First-principles data

revPBE+D3 run on lithium nitrate (space group R-3c) finished: computed band gap = 3.1 eV
DFT (r2SCAN) run on cobalt diarsenide (space group Pbca) finished: electron density of states mass = 2.7 m_e, effective density of conduction states at 300 K = 1.1e+20 per cm³, distance to the next conduction band = 0.00 eV, hole mass = 0.84 m_e, hole density of states mass = 1.4 m_e, effective density of valence states at 300 K = 4.2e+19 per cm³
r2SCAN+rVV10 shifted to the HSE06 gap run on Na2GeBr4 (space group Pbam) finished: refractive index at long wavelengths = 2.04, electronic permittivity = 4.18, refractive index at 589 nm = 2.14, birefringence at long wavelengths = 0.023, birefringence at 589 nm = 0.030, Abbe number = 15
r2SCAN+U run on lithium iron orthosilicate (space group P2_1/c), at a temperature of 600 K finished: cubic forces at classical thermal displacements percent of harmonic = 24, four phonon percent of heat carrying phonons scattering = 11, tunnelling percent of conductivity = 18
r2SCAN+U run on Ni2Sc2O7 (nickel scandium oxide) (space group Fd-3m), (110) surface plane, outermost layer half a plane of O, subsurface half a plane of NiSc, half a plane of O and NiScO3 finished: surface energy = 1.7 J/m²
DFT (r2SCAN) run on film of Pt5Ga3 on germanium(001) finished: interface energy = 0.40 J/m²
DFT (r2SCAN) run on PtTe2 (space group P-3m1), -2.4% biaxial strain in the (0001) plane, other dimensions held (remark: without LO-TO splitting) finished: highest zone-center phonon = 179 cm⁻¹
DFT-PBEsol run on Ta-Re compound TaRe3 (space group P2/m) finished: bulk modulus = 338 GPa
DFT-PBEsol run on Pb2HgSSe2 (space group P3m1), on the lattice of Cd2HgSSe2 (remark: doubtful: a control may not isolate what it is meant to, or may not be quite as described) finished: lowest optical phonon at the zone centre (negative if imaginary) = -28.20 cm⁻¹
r2SCAN + spin-orbit coupling run on TeSe2 (space group C2), holes (remark: The undoped crystal's own electrons and holes change the coefficient by 10 μV/K or more up to 10¹⁹ per cm³ at 900 K, and the second set's often at heavier doping and lower temperature too. Those values hang on the gap, and on giving electrons and holes the same relaxation time. r2SCAN usually makes a gap too narrow. HSE06 gives these bands a gap of 1.05 eV) finished: Seebeck coefficient at 900 K (doping 1e+18 per cm³) = 236 μV/K, Seebeck coefficient at 900 K (doping 1e+19 per cm³) = 485 μV/K, Seebeck coefficient at 900 K (doping 1e+20 per cm³) = 310 μV/K, Seebeck coefficient at 900 K (doping 1e+21 per cm³) = 128 μV/K
DFT (r2SCAN) run on Ca2Au3Si (calcium gold silicide) (space group Pmm2) finished: interband ε2 (0.5 eV) = 17, interband ε2 (0.75 eV) = 14, interband ε2 (1 eV) = 22, interband ε2 (1.25 eV) = 28, interband ε2 (1.5 eV) = 20, interband ε2 (2 eV) = 10
SevenNet-0 (machine-learned potential) run on BaPAs (space group P2_1/m) finished: lowest optical phonon at the zone centre (negative if imaginary) = 48.13 cm⁻¹
DFT (r2SCAN) run on Sm3Ir2Si2 (space group Cmcm) finished: colour CIELAB (L*) = 74, colour CIELAB (a*) = 0.00, colour CIELAB (b*) = 2, colour CIELAB (C*) = 3
DFT (r2SCAN) run on Zr2Ge (zirconium germanide) (space group I4/mcm) (remark: doubtful: two programs disagree under PBEsol) finished: resistivity from phonons at 300 K (in the basal plane) = 33.91 μΩ cm, resistivity from phonons at 300 K (along c) = 12.21 μΩ cm, electron-phonon coupling constant λ = 0.248
PBE+D3 run on layered perovskite lanthanum dititanate (space group P2_1) finished: electronic permittivity = 5.63
r2SCAN+D3(BJ) run on cadmium(II) chloride (space group R-3m), sheet, 3-layer finished: cleavage energy = 0.2 J/m²
DD-RSH-CAM run on TaK2SCl5 (space group I4mm), fixed Rb2TaSCl5 cell finished: computed band gap = 5.0 eV
DFT-PBEsol run on Ca-Mg compound CaMg3 (space group P6_3/mmc), (10-11) surface plane, 15.7 Å thick film finished: density of states within about 0.2 eV of the Fermi level = 0.659 states/eV per atom
HSE06 + spin-orbit coupling run on Ba2BiVO6 (barium bismuth vanadium oxide) (space group Cmc2_1), electrons finished: Seebeck coefficient at 600 K (doping 1e+18 per cm³) = -651 μV/K, Seebeck coefficient at 600 K (doping 1e+19 per cm³) = -453 μV/K, Seebeck coefficient at 600 K (doping 1e+20 per cm³) = -254 μV/K, Seebeck coefficient at 600 K (doping 1e+21 per cm³) = -59 μV/K
r2SCAN+rVV10 run on NaTlCa2Cl6 (space group R3) finished: hole mass (in the ab plane) = 4.9 m_e, hole mass (along c) = 2.6 m_e
DFT (r2SCAN) run on Sc-Zr-Co compound Sc2ZrCo2 (space group C2/c) finished: mean Bader basin volume (Sc) = 12.2 Å³, mean Bader basin volume (Zr) = 19.0 Å³, mean Bader basin volume (Co) = 22.7 Å³
r2SCAN+rVV10 run on film of beryllium telluride (110) on zinc aluminum telluride (100) finished: work of separation = 0.11 J/m², shortest distance across = 3.82 Å, interface dipole = -0.01 eV
DFT (r2SCAN) run on Hf-Al-Pb compound Hf5AlPb2 (space group I4/mcm) finished: plasma frequency = 2.35 eV, rms Fermi velocity = 2.41 ×10⁵ m/s, resistivity times mean free path = 23.8 ×10⁻¹⁶ Ω m², lowest plasma frequency = 1.84 eV, highest plasma frequency = 3.12 eV, resistivity times mean free path along best axis = 15.0 ×10⁻¹⁶ Ω m²
r2SCAN+rVV10 run on RbYS2 (rubidium yttrium sulfide) (space group R-3m) finished: nearest neighbours (Y–S) = 2.76 Å, nearest neighbours (Rb–S) = 3.30 Å
r2SCAN+rVV10 run on NaZn2GaCl6 (sodium zinc gallium chloride) (space group C2/c) finished: computed band gap = 3.6 eV
DFT (r2SCAN) run on GaKAsH (space group P3m1) finished: quadrupole coupling size (Ga) = 12.1 MHz, highest NQR line (Ga) = 6.07 MHz, field gradient Vzz (As) = -13.7 ×10²¹ V/m², field gradient's asymmetry (As) = 0.00, quadrupole coupling size (As) = 103 MHz, highest NQR line (As) = 51.5 MHz
r2SCAN+rVV10 run on KMgAs (potassium magnesium arsenide) (space group P4/nmm) finished: mean phonon frequency (K) = 112 cm-1, mean phonon frequency (Mg) = 238 cm-1, mean phonon frequency (As) = 136 cm-1
TASK run on BaYCo4P4 (barium yttrium cobalt phosphide) (space group P4/mmm), (101) surface plane, 3.5 Å thick film (remark: doubtful) finished: work function = 4.0 eV
r2SCAN+D3(BJ) run on α-SnO (space group P4/nmm), sheet, 2 layers finished: cleavage energy = 0.5 J/m²
DFT-PBEsol run on Y4AsPSe2 (space group P2/m), neutral Se-on-As antisite, 32-atom cell, from the pure elements finished: formation energy = -0.5 eV
hybrid DFT (HSE06) run on Y-Hg compound YHg2 (space group P6/mmm) finished: lowest optical phonon at the zone centre (negative if imaginary) = 39.43 cm⁻¹
hybrid DFT (HSE06) run on Ba2GdMoO6 (space group C2/m) finished: sizes of the largest moments within atomic spheres (Gd) = 6.85 μB, sizes of the largest moments within atomic spheres (Mo) = 0.50 μB